First-principles data

Q: What does HSEsol give for PbPt in P6_3/mmc?
A: The conventional cell volume is 85.44 Å³ and the number of formula units Z is 2.

Q: What does r²SCAN give for NbTa6 in C2/m?
A: The volume of the conventional unit cell is 252.6 Å³, the number of atoms in the cell is 14 and the volume per atom is 18.04 Å³.

Q: What does r²SCAN give for Zn4Pt2Ac in P4_2/mnm?
A: The unit cell volume is 254.9 Å³ and the number of atoms in the cell is 14.

Task: estimate the r²SCAN result for AlCuSeS in Cc.
Answer: unit cell volume (16 atoms) 317.8 Å³

Task: estimate the PET-OMat-S (machine-learned potential) result for Hf3N4 in R-3m.
Answer: conventional cell volume (hexagonal axes, Z = 3) 253.5 Å³

Q: What does revPBE+D3 give for orthorhombic AlGdO3?
A: The conventional cell volume (Z = 4) is 207.6 Å³.

Task: estimate the r²SCAN result for Lu2O5S in Cc.
Answer: unit cell volume (Z = 4) 391.4 Å³ and volume per atom 12.23 Å³

Q: What does r²SCAN+rVV10 give for NiNb2O6 in Pbcn?
A: The unit cell volume is 396.4 Å³, the number of formula units Z is 4 and the volume per atom is 11.01 Å³.

Task: estimate the r²SCAN result for Hg5AgPd6 in P2/m.
Answer: unit cell volume (Z = 1) 206.8 Å³ and volume per atom 17.23 Å³

Q: What does PBE0 give for BiO(IO3) in Pca21?
A: The unit cell volume (24 atoms) is 365.3 Å³ and the volume per atom is 15.22 Å³.

Q: What does r²SCAN give for Au6AgSb in Fmmm?
A: The conventional cell volume (Z = 4) is 590.1 Å³.

Task: estimate the GGA-PBEsol result for In2CdGeO6 in R-3.
Answer: unit cell volume (hexagonal axes, Z = 3) 364.9 Å³ and volume per atom 12.16 Å³

Q: What does PBEsol+D3 give for Mg2STe in R3m?
A: The unit cell volume (hexagonal axes) is 329.1 Å³, the number of formula units Z is 3 and the volume per atom is 27.42 Å³.

Task: estimate the GGA-PBEsol result for Al6InSb7 in R3.
Answer: cell volume V (hexagonal axes) 1260 Å³, number of atoms in the cell 42 and volume per atom 30.01 Å³

Q: What does revPBE+D3(BJ) give for AlLiBr4 in P-4m2?
A: The unit cell volume is 144.4 Å³ and the number of formula units Z is 1.

Task: estimate the GGA-PBEsol result for NiPdCo2Ge4 in Pm.
Answer: volume of the unit cell (8 atoms) 108.6 Å³

Q: What does r²SCAN+rVV10 give for LiGdHg10Se4S8 in Pc?
A: The volume of the conventional unit cell (Z = 2) is 1273 Å³ and the volume per atom is 26.53 Å³.

Task: estimate the r²SCAN result for BaO3 in Aea2.
Answer: unit cell volume (Z = 4) 268.2 Å³

Task: estimate the r²SCAN result for RuBaI6 in Pmma.
Answer: cell volume (Z = 6) 2145 Å³ and volume per atom 44.69 Å³

Task: estimate the GFN1-xTB (tight binding) result for Ag3AuCl4 in P-43m.
Answer: volume of the conventional unit cell 221.9 Å³ and number of formula units Z 1

Task: estimate the r²SCAN result for CaNiGeN in P4/nmm.
Answer: unit cell volume (8 atoms) 117.7 Å³

Task: estimate the r²SCAN result for ZrRh2Ag in P4/mmm.
Answer: unit-cell volume 63.84 Å³ and number of formula units Z 1

Q: What does r²SCAN give for Bi2Pd3O8 in C2/m?
A: The unit cell volume (26 atoms) is 358.8 Å³.

Task: estimate the r²SCAN result for CdSrF4 in P4/mmm.
Answer: cell volume (Z = 1) 87.24 Å³ and volume per atom 14.54 Å³

Task: estimate the r²SCAN result for NbTa5C2As2 in Amm2.
Answer: unit cell volume 294.4 Å³ and number of formula units Z 2

Task: estimate the PBEsol+D3 result for InB6As7 in R3.
Answer: cell volume (hexagonal axes) 645.3 Å³ and number of atoms in the cell 42

Task: estimate the r²SCAN result for GdTaO4 in P21/c.
Answer: volume of the conventional unit cell 305.5 Å³ and number of atoms in the cell 24

Q: What does r²SCAN+rVV10 give for PbAgSbTe3 in P3m1?
A: The conventional cell volume (6 atoms) is 180.8 Å³.

Q: What does r²SCAN give for ordered In0.25Ga0.75N in R3m?
A: The volume of the conventional unit cell (hexagonal axes, 24 atoms) is 298.8 Å³.

Task: estimate the GGA-PBEsol result for Y3AlO in R-3m.
Answer: conventional cell volume (hexagonal axes, 15 atoms) 306.4 Å³

Task: estimate the GGA-PBEsol result for Mg3InGaO6 in R3m.
Answer: unit cell volume (hexagonal axes) 389.6 Å³, number of formula units Z 3 and volume per atom 11.81 Å³

Q: What does PET-MAD-S 1.6 (machine-learned potential) give for In3AlCd2O8 in R-3m?
A: The cell volume V (hexagonal axes) is 543.8 Å³, the number of formula units Z is 3 and the volume per atom is 12.95 Å³.